Simulation summary

## ordered Mg0.25Hg0.25Cd0.5S (No. 121)
r2SCAN+rVV10 and r2SCAN results
second-order elastic constant C11: 73.4 GPa
second-order elastic constant C12: 56.2 GPa
second-order elastic constant C13: 56.5 GPa
second-order elastic constant C33: 74.7 GPa
second-order elastic constant C44: 24.9 GPa
second-order elastic constant C66: 24.8 GPa

## SrWON2 (Pca21)
r²SCAN results
calculated lowest direct energy gap with spin–orbit effects: 1.32 eV

## Mg2MnN3 (No. 36)
r2SCAN and HSE06 results
highest polar longitudinal optical phonon frequency: 895 1/cm

## Na2AgF6 (P21/c)
r²SCAN results
hull distance: 4 meV/atom
atomisation energy per atom: 3.06 eV/atom
density: 3.51 g/cc

## CoNiB2 (No. 38)
PBEsol results
formation energy per atom: -0.38 eV/atom

## Ag2SnTe2Se (Cmc21)
r2SCAN with spin–orbit coupling results
remark: The undoped crystal's own electrons and holes change the coefficient by 10 μV/K or more up to 10¹⁹ per cm³ at 300 K, up to 10²⁰ at 600 K and up to 10²⁰ at 900 K, and the second set's often at heavier doping and lower temperature too. Those values, of which some even have their sign reversed, hang on the gap, and on giving electrons and holes the same relaxation time. r2SCAN usually makes a gap too narrow. HSE06 gives these bands a gap of 0.37 eV
undoped conductivity σ along lattice vector a divided by scattering time τ at 300 K: 0.093 ×10¹⁸ per Ω m s
undoped conductivity σ along lattice vector a divided by scattering time τ at 600 K: 0.60 ×10¹⁸ per Ω m s
undoped conductivity σ along lattice vector a divided by scattering time τ at 900 K: 1.2 ×10¹⁸ per Ω m s
intrinsic b-axis conductivity normalised by the relaxation time τ at 300 K: 0.17 ×10¹⁸ per Ω m s
intrinsic b-axis conductivity normalised by the relaxation time τ at 600 K: 0.97 ×10¹⁸ per Ω m s
intrinsic b-axis conductivity normalised by the relaxation time τ at 900 K: 2.1 ×10¹⁸ per Ω m s

## Y3ScO6 (Cmc21), (110) surface, ending in O over YO
r²SCAN results
specific surface energy: 1.06 J/m^2

## NiRu2Ir6 (No. 12)
r²SCAN results
imaginary part of the interband dielectric function at 0.5 eV: 299
imaginary part of the interband dielectric function at 0.75 eV: 171
imaginary part of the interband dielectric function at 1 eV: 96
imaginary part of the interband dielectric function at 1.25 eV: 66
imaginary part of the interband dielectric function at 1.5 eV: 53
imaginary part of the interband dielectric function at 2 eV: 39

## TaMoS4 (No. 6)
r2SCAN+rVV10 results
second-order elastic constant C44: 14.7 GPa
second-order elastic constant C55: 14.0 GPa
second-order elastic constant C66: 81.1 GPa
second-order elastic constant C15: -3.4 GPa
second-order elastic constant C25: 2.7 GPa
second-order elastic constant C35: 0.2 GPa

## (010)-oriented La2SnS5 surface (No. 55), outermost layer S, subsurface La
r²SCAN results
specific surface energy: 0.83 J/m^2

## Mg2FeTaO6 (No. 11)
r2SCAN+U results
electron effective mass in a direction tilted 18 degrees from the a axis: 6.6 m_0
electron effective mass along a direction 18° from the reciprocal axis c*: 22 m_0
effective mass of electrons along the crystallographic b axis: 42 m_0

## La2IrPd3Ge4 (No. 115)
r²SCAN results
DOS at the Fermi level (SOC included): 0.53 per eV per atom

## Ba3Pt4Ge4 (No. 71)
r²SCAN results
unscreened Drude plasma frequency ħω_p: 3.24 eV
minimum unscreened ħω_p over polarizations: 2.28 eV
lowest bulk plasmon energy: 12.26 eV
plasmonic quality factor −ε1/ε2 at 633 nm: 0.37
αs (opaque sample): 46 %
visible transmittance T_vis at a film thickness of 10 nm: 41 %

## Ru2CoNi2Al3 (No. 160), uniaxial strain ε = +2% along [1-100]
PBEsol+DMFT results
largest local d moment surviving at long times in the paramagnet: 1.682 μ_B
maximum instantaneous local moment of a d shell: 1.925 μ_B

## La2MnCuAs2O2 (No. 115), temp. 300 K
r²SCAN results
force from third-order IFCs as % of that from second-order IFCs at classical thermal displacements: 18
Γ_4ph as a percentage of Γ_total for heat-carrying phonons: 10
wave-like tunneling share of κL in percent: 1

## KHTeOF4 (P21)
r²SCAN results
remark: signs depend on the cell's orientation
piezoelectric stress constant (e14): -0.05 C m⁻²
piezoelectric stress constant (e16): 0.10 C m⁻²
piezoelectric stress constant (e21): 0.07 C m⁻²
piezoelectric stress constant (e22): 0.13 C m⁻²
piezoelectric stress constant (e23): -0.20 C m⁻²
piezoelectric stress constant (e25): -0.06 C m⁻²

## Cu(001) on TiO2(110) (brookite structure)
r2SCAN+rVV10 results
equilibrium interfacial distance d0: 1.67 Å

## AgSnZnMnSe4 (No. 5), spin-parallel state
HSE06 results
calculated E_gap: 0.00 eV

## B-doped ZrSi(001)/Si(111) interface (B on Si site), 1.95 x 10^14 cm^-2
HSE06 results
remark: a nearly equal site gives another shift; the contact is strongly strained; a lone dopant may differ; an idealized interface; the same calculation in r2SCAN failed its lab check
E(Si site, interior of Si) − E(main interface site): 0.86 eV
energy for Si-site substitution in the third atomic layer of Si with respect to the main interfacial site: 0.36 eV
ΔE (substituting for Si in Si atomic layer 2, relative to the main interface site): 0.00 eV
relative energy when substituting for Si in the first ZrSi atomic layer (main interface site = 0): 0.08 eV
E(Si site, bulk ZrSi) − E(main interface site): 0.58 eV

## lithium hexafluorosilicate (Li2SiF6) (No. 150), with the lattice vectors of Li2GeF6
PBEsol results
low-frequency dielectric constant: 11.6

## FrCaAlF6 (No. 74)
r²SCAN results
valence-band separation Ev1 − Ev2: 0.00 eV

## YSi3N5 (P212121), Al on Si's site, site 4a at 0.04 0.96 0.04
r2SCAN with HSE06 band edges results
remark: further charges may be stable
PL band width W(300 K) for electron capture by the 0 state: 0.59 eV

## CuZnF5 (No. 12)
SevenNet-0 (machine-learned potential) results
formation energy per atom: -1.67 eV/atom

## VMoMnGe (F-43m)
PBEsol+SOC results
remark: not the ground state; doubtful
magnetic moment: 0.46 Bohr magnetons per atom

## CaIn6Ga2 (No. 12)
r²SCAN results
CIE 1976 lightness: 93
color coordinate a*: 0.00
colour coordinate b*: 1
chroma (C*ab): 1

## SrCu2O2(100) (I41/amd) on top of CdAs2(110) (I4122)
r2SCAN+rVV10 with HSE06 band edges results
valence band offset (SrCu2O2 relative to CdAs2): -0.257 eV
conduction band offset (SrCu2O2 relative to CdAs2): 1.93 eV

## α-Mg2V2O7 (P21/c), (10-1) surface, ending in O over O, O and MgV, from the bulk band edges
r²SCAN results
surface ionization energy: 8.25 eV

## LuInN2 (No. 141)
LDA results
mean atomic volume: 12.5 Å³/atom

## BaSrHgSn (No. 216)
r²SCAN results
magnetic moment: 0.00 Bohr magnetons per atom

## K2Cu(C2O4)2·4H2O (No. 14)
r2SCAN+U+rVV10 results
site-projected magnetic moment of Cu: 0.70 μ_B

## InS (C2/m)
HSE06 with spin-orbit coupling where it matters, at 300 K results
m*_DOS,h (HSE06): 0.98 m_0

## Sr2In3Sn (No. 8)
r²SCAN results
second-order elastic constant C46: -4.5 GPa